DFT results

When Al on Mg's site in Mg2ZnN2 (space group I4/mmm) is calculated with r2SCAN with HSE06 band edges (remark: further charges may be stable), the transition level below conduction band (+1/0) is 0.04 eV.

We ran r2SCAN with HSE06 band edges on a Sr vacancy defect in Sr<sub>2</sub>ScGaS<sub>5</sub> (space group Cmc2<sub>1</sub>) (site 4a at 0 0.12 0) (remark: further charges may be stable) and found that its transition level below conduction band (+2/0) is 2.26 eV, its transition level above valence band (0/-2) is 0.99 eV and its transition level below conduction band (0/-2) is 1.94 eV.

We ran r2SCAN with HSE06 band edges on a N dopant on an O site in Zn<sub>3</sub>Mo<sub>2</sub>O<sub>9</sub> (space group P2<sub>1</sub>/m) (site 2e at 0.34 0.25 0.74) and found that its transition level below conduction band (+3/+2) is 4.43 eV, its transition level above valence band (0/-1) is 1.63 eV and its transition level below conduction band (0/-1) is 2.86 eV.

We ran r2SCAN+rVV10 with HSE06 band edges on interstitial N in hexagonal antiperovskite Ba3SbN (space group P63/mmc) and found that its transition level below conduction band (+2/+1) is 1.22 eV, its transition level above valence band (+1/0) is 0.55 eV, its transition level below conduction band (+1/0) is 0.89 eV, its transition level above valence band (0/-1) is 0.83 eV and its transition level below conduction band (0/-1) is 0.61 eV.

We ran r2SCAN with HSE06 band edges on a N dopant on an O site in Ni<sub>2</sub>Sc<sub>2</sub>O<sub>7</sub> (space group Fd-3m) (site 48f at 0.34 0.12 0.12) and found that its transition level below conduction band (+3/+2) is 1.37 eV and its transition level above valence band (0/-1) is 1.92 eV.

When a Fe dopant on a Hf site in Hf<sub>2</sub>ON<sub>2</sub> (space group P1) (site 1a at 0.53 0.76 0.72) is calculated with r2SCAN with HSE06 band edges (remark: further charges may be stable), the transition level below conduction band (+1/0) is 2.83 eV, the transition level above valence band (0/-1) is 0.92 eV, the transition level below conduction band (0/-1) is 2.25 eV, the transition level above valence band (-1/-2) is 2.09 eV and the transition level below conduction band (-1/-2) is 1.08 eV.

In experiments on SnO2 (rutile, P42/mnm), the defect level below the conduction band is 0.12 eV (for Cl, donor). We ran HSE06 on a Cl dopant on an O site in tetragonal rutile tin dioxide (remark: further charges may be stable) and found that its transition level below conduction band (+1/0) is 0.03 eV.

We ran r2SCAN with HSE06 band edges on a S dopant on a N site in MgZrN<sub>2</sub> (space group R-3m) (remark: further charges may be stable) and found that its transition level below conduction band (+1/0) is 0.00 eV.

When a Si dopant on a B site in calcite-type indium borate is calculated with r2SCAN with HSE06 band edges, the transition level below conduction band (+1/0) is 0.38 eV.

We ran r2SCAN with HSE06 band edges on a native N interstitial in wurtzite-derived Zn<sub>3</sub>WN<sub>4</sub> (remark: further charges may be stable) and found that its transition level below conduction band (+3/+2) is 3.61 eV, its transition level above valence band (+2/+1) is 0.57 eV, its transition level below conduction band (+2/+1) is 3.27 eV, its transition level above valence band (+1/0) is 1.42 eV and its transition level below conduction band (+1/0) is 2.42 eV.

When a Ge dopant on a Sb site in KSb (space group P2<sub>1</sub>/c) (site 4e at 0.32 0.6 0.29) is calculated with DD-RSH-CAM, the transition level below conduction band (+1/0) is 0.99 eV.

When a W antisite on the Zn site in Zn<sub>2</sub>WO<sub>4</sub> (space group C2/c) is calculated with r2SCAN with HSE06 band edges, the transition level below conduction band (+3/+2) is 1.81 eV, the transition level below conduction band (+2/+1) is 1.41 eV and the transition level below conduction band (+1/0) is 1.31 eV.

We ran r2SCAN with HSE06 band edges on a Re vacancy defect in Li<sub>5</sub>ReO<sub>6</sub> (space group C2/m) and found that its transition level below conduction band (+3/+2) is 2.68 eV, its transition level above valence band (+1/0) is 2.76 eV, its transition level below conduction band (+1/0) is 0.84 eV, its transition level above valence band (-2/-3) is 3.33 eV and its transition level below conduction band (-2/-3) is 0.27 eV.

We ran r2SCAN with HSE06 band edges on Se vacancy in GeIrSe (space group P21) (site 2a at 0.15 0.75 0.62) (remark: further charges may be stable) and found that its transition level below conduction band (0/-1) is 0.28 eV and its transition level below conduction band (-1/-2) is 0.24 eV.